r²SCAN run on In3MgY5 (P63/mcm) finished: total spin moment = 1.08 μB/formula unit
r²SCAN+U run on MnSe3O9 (Cc) finished: total spin moment = 0.00 μB/formula unit
r²SCAN run on U5O4S5 (I4/mmm) (remark: the magnetic order is undecided) finished: total spin moment = 11.74 μB/formula unit
r²SCAN run on ilmenite TiFeO3 (R-3) finished: total spin moment = 0.00 μB/formula unit
r²SCAN run on CGaZr3 (Cmcm) finished: total spin moment = 0.00 μB/formula unit
rVV10 run on H2Mn (I4/mmm) (remark: not the ground state) finished: total spin moment = 0.00 μB/formula unit
r²SCAN run on P16Ru15Sr8 (P-4m2) finished: total spin moment = 0.00 μB/formula unit
optPBE-vdW run on AlCr2Fe4Ga (P-4m2) (remark: doubtful; another spin order may be lower) finished: total spin moment = 4.53 μB/formula unit
r²SCAN run on LiCu7 (Fm-3m) finished: total spin moment = 0.00 μB/formula unit
r²SCAN+rVV10 run on Sn8(SCN)7(SeCN)F8 (Cm) finished: total spin moment = 0.00 μB/formula unit
r²SCAN run on AsBiCa2Zn (Cmc21) finished: total spin moment = 0.00 μB/formula unit
PBEsol run on Mn3Pd5Pt2 (P4/mmm) (remark: another spin order may be lower) finished: total spin moment = 13.31 μB/formula unit